Computed values

compound, symmetry, system, theory, remark, result
Mg4PdSn3, P4/mmm, -, r²SCAN, -, R at λ = 450 nm 65 %; R at λ = 550 nm 80 %; R at λ = 633 nm 86 %; R at λ = 650 nm 86 %
GaSe, C2/m, T = 600 K, r²SCAN+rVV10, -, median phonon MFP for thermal transport 29 nm; median group velocity of heat-carrying phonons 1.8 km/s; median τph (heat carriers) 15 ps
BaLa2In2O7, P4_2/mnm, K_Ba, r²SCAN with HSE06 band edges, further charges may be stable, unpaired-spin count for q = 0 1; unpaired-spin count for q = -1 0.00
La4AsS3, I4/mmm, -, r²SCAN+rVV10, -, CIELAB lightness L* 44; a* coordinate in CIELAB color space -5; CIE 1976 b* coordinate -14; CIELAB chroma 14
CaY5, Amm2, -, r²SCAN, -, largest spin magnetic moment in an atom-centered sphere 0.40 Bohr magnetons
Sr2SiS4, P2_1/m, p-type transport, r²SCAN + SOC, -, Seebeck coefficient α for a doping density of 1e+18/cm³ at 600 K 690 μV/K; Seebeck coefficient α for a doping density of 1e+19/cm³ at 600 K 492 μV/K; Seebeck coefficient α for a doping density of 1e+20/cm³ at 600 K 296 μV/K; Seebeck coefficient α for a doping density of 1e+21/cm³ at 600 K 122 μV/K
Tl2C2O4, P2_1/c, -, r²SCAN+rVV10, -, closest C–O contact distance 1.26 Å; closest Tl–O contact distance 2.67 Å
ordered Zr0.5Ti0.5, Amm2, -, r²SCAN, -, unscreened Drude plasma energy 2.38 eV; minimum unscreened ħω_p over polarizations 2.12 eV; position of the lowest plasmon resonance 9.49 eV; plasmonic FOM (−Re ε/Im ε) at 633 nm 0.09; solar absorptance at zero transmittance 37 %; VLT (10 nm film) 17 %
Mg12Pd6Ga, R-3, -, r²SCAN, -, "ωp 4.52 eV; root mean square (RMS) electron velocity on the Fermi surface 6.16 ×10⁵ m/s; figure of merit ρ0λ 15.7 ×10⁻¹⁶ Ω m²; ħω_p,min 4.43 eV; plasma frequency along the direction where it is highest 4.56 eV; ρ × λ (best axis) 15.4 ×10⁻¹⁶ Ω m²"
RbLaPuCl6, P-31c, -, r²SCAN+rVV10, -, average volume per atom 35 Å³/atom
Ag6Au3In2, C2/m, -, r²SCAN, -, mean Bader charge on silver atoms 0.04 e; mean Bader charge on gold atoms -0.50 e; mean Bader charge on indium atoms 0.65 e
CoSb2-type RhP2, -, electrons in the conduction band, HSE06 + SOC, -, peak relaxation-time-normalized power factor at 300 K with S at least 100 μV K⁻¹ in absolute value 16 ×10¹⁰ W/(m K² s)